Crystal & Space group & Theory & Remark & Result \\
\hline
GdInO3 & R-3c & LDA+U & another spin order may be lower & total spin moment 7.0 μB per formula unit \\
sodium germanate (Na$_{2}$GeO$_{3}$) & Ama2 & r2SCAN+rVV10 & - & net moment per formula unit 0.00 μB \\